Simulation summary

Formula, Symmetry, Functional, Result
Al2TlNaCl8, R-3, r2SCAN+rVV10, E above hull 0.0 meV/atom; atomisation energy per atom 3.64 eV atom⁻¹; crystal density 3.02 g/cm^3; energy of formation including the spin-orbit interaction -1.831 eV atom⁻¹
Si2BP, I-42d, r²SCAN, phonon contribution to the Helmholtz free energy (T = 50 K) 80 meV/atom; phonon contribution to the Helmholtz free energy (T = 100 K) 79 meV/atom; phonon contribution to the Helmholtz free energy (T = 200 K) 74 meV/atom; phonon contribution to the Helmholtz free energy (T = 298 K) 63 meV/atom; phonon contribution to the Helmholtz free energy (T = 600 K) -6 meV/atom; phonon contribution to the Helmholtz free energy (T = 1000 K) -150 meV/atom